LDA predicts that cubic Mn₃Pt (space group Pm-3m) (remark: not the ground state) has a total magnetic moment of 0.85 μB per formula unit.
r2SCAN+U gives KFeSi3O8 (space group P3) a total magnetic moment of 0.00 μB per formula unit.
r2SCAN+U gives monoclinic GeMoO₄ (space group P2₁/c) a total magnetic moment of 0.00 μB per formula unit.
r2SCAN+rVV10 gives cubic GeNi₂Zn₃ (space group Fd-3m) a total magnetic moment of 0.00 μB per formula unit.
r2SCAN gives CsTa(PO4)2 (space group R-3) a total magnetic moment of 0.00 μB per formula unit.
r2SCAN gives cubic AuInZr₆ (space group Fm-3m) a total magnetic moment of 0.00 μB per formula unit.
r2SCAN gives monoclinic GeMnPdSiSr (space group C2) (remark: another spin order may be lower) a total magnetic moment of 3.58 μB per formula unit.
r2SCAN+rVV10 predicts that laitakarite (Bi4Se3) (space group R-3m) has a total magnetic moment of 0.00 μB per formula unit.